r2SCAN+D3(BJ) predicts that Ge2PtSe2Te2 (space group C2/m) has a unit cell volume (14 atoms) of 353.6 Å³ and a volume per atom of 25.25 Å³.
DFT (PBEsol) predicts that HfNb2Si2C5 (space group R3m) has a unit-cell volume (hexagonal axes, Z = 3) of 384.9 Å³ and a volume per atom of 12.83 Å³.
DFT (PBEsol) gives rhombohedral Nb2Co3NiSi6 (space group R3m) a unit cell volume (hexagonal axes) of 493.9 Å³ and a number of atoms in the cell of 36.
r2SCAN meta-GGA gives rhombohedral SrZr2CN2 (space group R-3m) a unit cell volume (hexagonal axes, 36 atoms) of 504.4 Å³.
DFT (PBE) predicts that In6AlGaP8 (space group P1) has a unit cell volume of 399.1 Å³ and a number of formula units Z of 1.
r2SCAN meta-GGA predicts that tetragonal Fe9GaGe2 (space group P4/mmm) has a unit-cell volume (12 atoms) of 146.2 Å³.
r2SCAN+rVV10 gives tetragonal RbK2ReO4 (space group I-4) a cell volume (16 atoms) of 300.0 Å³ and a volume per atom of 18.75 Å³.
DFT (PBEsol) gives RbTiBr3 (space group P63/mmc) a unit cell volume of 286.0 Å³, a number of formula units Z of 2 and a volume per atom of 28.60 Å³.
r2SCAN+rVV10 gives TaAg5 (space group C2/m) a unit cell volume of 202.9 Å³ and a number of formula units Z of 2.
DFT (PBEsol) gives trigonal Rb2LiCrH6 (space group P-3m1) a cell volume (Z = 1) of 148.4 Å³ and a volume per atom of 14.84 Å³.
r2SCAN+rVV10 gives tetragonal ScSbO (space group P4/nmm) a volume of the unit cell (Z = 2) of 104.8 Å³.
r2SCAN+D3(BJ) predicts that monoclinic Nb3VS10 (space group Pm) has a unit cell volume (14 atoms) of 314.0 Å³ and a volume per atom of 22.43 Å³.
PET-MAD-S 1.6 (machine-learned potential) predicts that Li2MgZrSe2S2 (space group P2/m) has a conventional cell volume of 154.4 Å³ and a number of formula units Z of 1.
r2SCAN meta-GGA predicts that monoclinic Ca2CuIn3 (space group Cm) has a cell volume of 296.4 Å³ and a number of atoms in the cell of 12.
r2SCAN+rVV10 gives orthorhombic Ba2GeS4 (space group Pnma) a unit cell volume of 751.8 Å³, a number of formula units Z of 4 and a volume per atom of 26.85 Å³.
EAM (force field) predicts that monoclinic Ti4Mo3 (space group Cm) has a cell volume (14 atoms) of 233.0 Å³.
r2SCAN meta-GGA predicts that rhombohedral ordered Co2Al3Ge0.75Si0.25 (space group R-3m) has a unit cell volume (hexagonal axes, 72 atoms) of 926.6 Å³.
r2SCAN meta-GGA predicts that tetragonal Tl4UO5 (space group I4/m) has a unit-cell volume (Z = 2) of 393.4 Å³.
MACE-MPA-0 (machine-learned potential) predicts that Lu4NO3 (space group Pm-3m) has a unit cell volume (8 atoms) of 103.1 Å³.
DFT (PBEsol) predicts that hexagonal Zn3Cu (space group P6_3/mmc) has a unit-cell volume of 104.0 Å³, a number of formula units Z of 2 and a volume per atom of 13.00 Å³.
r2SCAN+rVV10 gives orthorhombic RbNaTiO3 (space group Cmcm) a volume of the unit cell of 351.4 Å³ and a number of formula units Z of 4.
r2SCAN meta-GGA predicts that orthorhombic Sr3PSb (space group Pmmn) has a volume of the unit cell (10 atoms) of 345.4 Å³.
DFT (PBE) gives spinel Mg2GeO4 a volume of the conventional unit cell of 582.4 Å³ and a number of formula units Z of 8.
r2SCAN meta-GGA predicts that tausonite (SrTiO3) has a unit cell volume (Z = 1) of 59.98 Å³.
DFT (PBEsol) predicts that triclinic ordered Sn0.5Ge0.5Se0.5S1.5 (space group P1) has a unit cell volume of 157.6 Å³ and a number of atoms in the cell of 6.
PET-OMAD-S (machine-learned potential) predicts that trigonal Sn5C3Ge2 (space group P3m1) has a unit cell volume of 202.5 Å³ and a number of formula units Z of 1.
r2SCAN meta-GGA gives Zr6ON5 (space group Cmc21) a unit cell volume (Z = 4) of 580.8 Å³.
r2SCAN+rVV10 predicts that tetragonal Fr4TlCl5 (space group I4) has a unit cell volume (20 atoms) of 829.4 Å³.
MACE-MPA-0 (machine-learned potential) predicts that cubic CuFe2Si (space group Fm-3m) has a cell volume V of 177.9 Å³, a number of atoms in the cell of 16 and a volume per atom of 11.12 Å³.
SevenNet-l3i5 (machine-learned potential) gives monoclinic ordered Ba0.5Sr0.5In2O4 (space group Pm) a volume of the unit cell (14 atoms) of 222.1 Å³ and a volume per atom of 15.86 Å³.
DFT (PBE) predicts that triclinic Mg2Zn2Si4P5N3 (space group P1) has a unit cell volume (Z = 1) of 258.8 Å³.
r2SCAN+SOC predicts that tetragonal Hf3ScTi4As4 (space group I4mm) has a unit-cell volume of 415.1 Å³ and a number of atoms in the cell of 24.